Computed values

Within r²SCAN+rVV10, AgInS2 [R-3m] is found to have a largest principal effective mass of holes of 0.61 m₀, a vertical energy spacing from the valence band edge to the next band below of 1.82 eV, a minimum CB to CB+1 separation ΔE_min around the CBM of 3.00 eV, a minimum VB1–VB2 splitting over states near the VBM of 0.07 eV, an averaged effective mass of the heavier carrier type (electron or hole) of 0.49 m₀ and an electron–hole directional contrast of 2.3.